Calculated properties

Crystal  Space group  Theory  Result
Pd2O(SO4)  P2/m  r2SCAN+rVV10  E_f -0.95 eV/atom
hexagonal TaB₂  -  r2SCAN  square root of the per-axis mean-square displacement (MSD) of Ta at 0 K 0.027 Å; square root of the per-axis mean-square displacement (MSD) of B at 0 K 0.052 Å